First-principles data

Within r2SCAN shifted to the HSE06 gap, orthorhombic Sr₃PuN₄ (Fmm2) is found to have a refractive index at 589 nm (along a) of 2.64, a refractive index at 589 nm (along b) of 2.92 and a refractive index at 589 nm (along c) of 2.97.

orthorhombic BaTiO₃ (+1.12% [100]/[001] shear strain) was studied in r²SCAN, where its mean distance to the nearest neighbour equals 2.051 Å, its shortest distance from Ba to its first shell of neighbours equals 2.771 Å and its longest distance from Ba to its first shell of neighbours equals 2.979 Å.

As on Si's site next to S on O's site in alpha-quartz SiO2 (P3221) was studied in HSE06, where its transition level above valence band (+1/0) equals 4.28 eV, its transition level below conduction band (+1/0) equals 3.50 eV, its transition level above valence band (0/-1) equals 4.30 eV and its transition level below conduction band (0/-1) equals 3.48 eV.

Within r2SCAN+rVV10, RbCuPS4 (I4/mcm) is found to have an electron mass (in the ab plane) of 4.0 m_e and an electron mass (along c) of 1.3 m_e.

cubic SrCaAgSb (F4̄3m) was studied in r2SCAN+rVV10, where its energy above hull equals 113 meV/atom, its cohesive energy equals 3.30 eV/atom, its density equals 5.21 g/cm³ and its formation energy with spin-orbit coupling equals -0.767 eV/atom.

Within r²SCAN, tetragonal SrMgAsBr (P4/nmm) is found to have a lowest optical phonon at the zone centre (negative if imaginary) of 31.91 cm⁻¹, a mean electronic relative permittivity of 6.278, a long-wavelength refractive index (mean over directions) of 2.506 and a birefringence (extraordinary less ordinary index) of -0.309.

Within r²SCAN, tetragonal Zn₁₂In (I4/mmm) is found to have a states at the Fermi level of 0.30 per eV per atom.

Within r2SCAN+rVV10, tetragonal BaGe₂TeSe₄ (I4₁22) is found to have a volume of 30.7 Å³/atom.

Within r2SCAN+U, monoclinic Na₃LiCuTeO₆ (C2) is found to have a quadrupole coupling size (Cu) of 105 MHz, a highest NQR line (Cu) of 52.6 MHz, a field gradient Vzz (Te) of 4.16 ×10²¹ V/m² and a field gradient's asymmetry (Te) of 0.01.

the AuBr(001)/La₂O₂Se(011̄1) interface was studied in r2SCAN+rVV10 with HSE06 band edges, where its valence offset (film less substrate) equals -0.85 eV and its conduction offset (film less substrate) equals -1.60 eV.

Rb2PbSeS2 (P-1) was studied in r2SCAN+rVV10, where its volume equals 34.1 Å³/atom.

Within r²SCAN, orthorhombic BaBe₂Si₂O₇ (Pnma) is found to have an electrons per atom (filled shells, Ba 5p) of 5.9, a band centre from the valence band top (filled shells, Ba 5p) of -10.20 eV, an electrons per atom (filled shells, Si 3p) of 0.9, a band centre from the valence band top (filled shells, Si 3p) of -4.13 eV, an electrons per atom (filled shells, O 2p) of 5.1 and a band centre from the valence band top (filled shells, O 2p) of -2.46 eV.

Within r²SCAN, orthorhombic La₄NiGa₃ (Pmm2) is found to have a volume of 26.4 Å³/atom.

Within r2SCAN+rVV10, Ge₅₀Se₄₂Si₈ glass (remark: a learned potential made the glass; this method failed its lab check; its conductivities tend to be low) is found to have a Allen-Feldman thermal conductivity at 300 K of 0.224 W/(m K) and a thermal diffusivity at 300 K of 0.148 mm²/s.

BaSiF₆(101̄0) with a Cu(100) overlayer was studied in r2SCAN+rVV10, where its shortest distance across equals 2.17 Å and its interface dipole equals 0.507 eV.

Within r²SCAN, CsY(BH4)4 (I41/a) is found to have an electrons per atom (filled shells, H 1s) of 1.0 and a band centre from the valence band top (filled shells, H 1s) of -1.98 eV.

Co8Fe4Si3Ge (Pm-3m) was studied in SevenNet-0 (machine-learned potential), where its formation energy equals -0.36 eV/atom.

Within r2SCAN+U+rVV10, MgV2I6 (C2/m) is found to have a Neel temperature of 19 K, a mean field temperature of 33 K, a Curie Weiss temperature of 25 K, a magnon bandwidth of 8.5 meV, a fastest magnon speed of 1.0 km/s and a slowest magnon speed of 0.38 km/s.

Within HSE06, a potassium dopant on a barium site in trigonal BaSb₂O₆ (P3̄1m) (remark: further charges may be stable) is found to have a transition level above valence band (+1/-1) of 0.79 eV and a transition level below conduction band (+1/-1) of 4.04 eV.

triclinic FeAuBrCl₃ (P1) was studied in r2SCAN+U+rVV10, where its mean electron effective mass equals 16.00 m_e.

Within r²SCAN, rhombohedral Ga₇N₃As₄ (R3m) (16 GPa) is found to have a calculated band gap of 0.00 eV.

Within r2SCAN shifted to the HSE06 gap, triclinic BiReO₄(OH)₂ (P1) is found to have a refractive index at long wavelengths of 2.25, an electronic permittivity of 5.06, a refractive index at 589 nm of 2.36, a birefringence at long wavelengths of 0.234, a birefringence at 589 nm of 0.279 and a Abbe number of 14.

Within r²SCAN, ZrIrAs (Imm2) is found to have a mean interband ε2 from 800 to 2500 nm of 26.

R3m InSe(0001) on Amm2 BaTiO3(100) was studied in r2SCAN+rVV10, where its work of separation equals 0.34 J/m², its shortest distance across equals 3.04 Å and its interface dipole equals -0.11 eV.

Within r²SCAN, rhombohedral In₆WO₁₂ (R3̄) is found to have a formation energy of -1.94 eV/atom.

LaSn3S6 (P21/m) was studied in HSE06, where its calculated band gap with spin-orbit coupling equals 0.00 eV.

Within r2SCAN + SOC, p-type carriers in triclinic Sm₃AuO₆ (P1̄) is found to have a Seebeck coefficient at 600 K (doping 1e+18 per cm³) of 733 μV/K, a Seebeck coefficient at 600 K (doping 1e+19 per cm³) of 535 μV/K, a Seebeck coefficient at 600 K (doping 1e+20 per cm³) of 339 μV/K and a Seebeck coefficient at 600 K (doping 1e+21 per cm³) of 152 μV/K.

Within HSE06, orthorhombic Ba₂BiO₂(AsO₄) (Cmc2₁) is found to have a calculated band gap of 4.09 eV.

Within HSE06, orthorhombic Pt₂CuAl (Pmmm) is found to have a volume of 13.8 Å³/atom.

Within r2SCAN + SOC, trigonal TiVCl₆ (P3̄1m) is found to have an orbital moments (spins along c, V) of -0.026 μB and an orbital moments (spins along [1 −1 0], V) of -0.022 μB.

Within r²SCAN, trigonal V₃CrGa₂N₂ (P3m1) is found to have a mean Bader charge (V) of 1.17 e, a mean Bader charge (Cr) of 1.07 e, a mean Bader charge (Ga) of -0.62 e and a mean Bader charge (N) of -1.67 e.

Within r²SCAN, monoclinic CuTi₈N₄ (C2/m) is found to have a colour CIELAB (L*) of 76, a colour CIELAB (a*) of -1, a colour CIELAB (b*) of 4 and a colour CIELAB (C*) of 4.